PET-MAD-S 1.6 (machine-learned potential) gives AlVO$_4$ (space group F$\bar{4}$3m, No. 216) a lowest optical phonon at the zone centre (negative if imaginary) of -46.49 cm⁻¹.

r²SCAN predicts that CdGa$_4$Sb$_4$Se (space group R3m, No. 160) has a lowest optical phonon at the zone centre (negative if imaginary) of 30.43 cm⁻¹.